DFT results

| Crystal | Symmetry | Method | Remark | Result |
|---|---|---|---|---|
| Li3Mn3VS8 | R-3m | r²SCAN | - | total magnetization per formula unit 13.00 μ_B |
| NiPt | R-3m | PBEsol+SOC | - | total magnetization per formula unit 0.93 μ_B |
| CsNi10Ge6 | P4/mmm | r²SCAN | - | M_tot 0.00 μB per formula unit |
| Ba3Mn2S8 | R-3m | GGA-PBE | not the ground state | total magnetic moment 4.00 μB per formula unit |
| Rb2PdRh2S4 | Fmmm | r²SCAN | - | magnetic moment 0.00 μB per formula unit |
| B8Se6S9 | P6_3/m | HSE06+D3 | - | net magnetic moment 0.00 μB/formula unit |
| YScO3 | R-3 | GGA-PBE | - | total spin moment 0.00 μB/formula unit |
| Cu2PdO3 | Ama2 | r²SCAN | - | magnetic moment 0.00 μB/formula unit |